Computed values

HSE06 predicts that BiTi11Ge11TaO48 (Amm2) has a volume of the conventional unit cell of 1457 Å³ and a number of formula units Z of 2.
r2SCAN+rVV10 predicts that Cl1 Rh1 Te1 (Pmmn) has a cell volume V of 139.5 Å³, a number of formula units Z of 2 and a volume per atom of 23.25 Å³.
LDA predicts that Bi1 Cl6 Cs1 Pb1 (P312) (remark: doubtful: it relaxed to a cell whose proportions differ from the given one's by over 8%) has a conventional cell volume of 310.2 Å³, a number of formula units Z of 1 and a volume per atom of 34.46 Å³.
SevenNet-0 (machine-learned potential) gives La4CoPdN4 (Cmmm) a cell volume V (Z = 2) of 357.0 Å³.